Task: estimate the r2SCAN+U result for TlNi(BO3)2 in R-3.
Answer: E_form -1.77 eV per atom

Task: estimate the GGA-PBEsol result for SrIn2P2 in R-3m, rhombohedral.
Answer: elastic stiffness c33 103.0 GPa, elastic stiffness c44 32.99 GPa, Poisson's ratio (Hill) 0.240, longitudinal sound velocity v_l (polycrystalline) 4.587 km/s, transverse elastic wave velocity in the polycrystal 2.682 km/s and Debye temperature from elastic wave velocities 299.9 K

Q: What does r2SCAN+SOC give for CsAg3Se2 in C2/m, monoclinic (remark: The undoped crystal's own electrons and holes change the coefficient by 10 μV/K or more up to 10¹⁸ per cm³ at 600 K and up to 10¹⁹ at 900 K, and the second set's often at heavier doping and lower temperature too. Those values, of which some even have their sign reversed, hang on the gap, and on giving electrons and holes the same relaxation time. r2SCAN usually makes a gap too narrow. HSE06 gives these bands a gap of 0.94 eV)?
A: The undoped Seebeck coefficient along the third-best conducting direction at room temperature is -819 μV/K, the undoped Seebeck coefficient along the third-best conducting direction at 600 K is -388 μV/K and the undoped Seebeck coefficient along the third-best conducting direction at 900 K is -247 μV/K.

Task: estimate the r²SCAN result for Ba3TeO6 in R-3, rhombohedral.
Answer: basal-plane hole effective mass 5.6 m_e and hole effective mass along the c axis 6.8 m_e

Q: What does HSE give for Sr2Zn3As2O2 in I4/mmm?
A: The computed minimum direct band gap is 1.56 eV and the computed electronic band gap E_g with SOC included is 1.40 eV.

Q: What does revTPSS give for Ga substituting for Ge in L12 Ni3Ge in Pm-3m (12.5% Ga)?
A: The D(E) averaged from about 0.4 eV below to about 0.4 eV above E_F is 0.744 states/eV per atom.

Q: What does LDA give for ScGaCO in R-3m, rhombohedral?
A: The hole conductivity effective mass (directional harmonic mean) is 0.294 m_e.

Task: estimate the r2SCAN with HSE06 band edges result for niobium substituting for hafnium in HfTiO4 in P-1, triclinic.
Answer: luminescence band width at room temperature for capture of a hole by the defect with charge 0 0.55 eV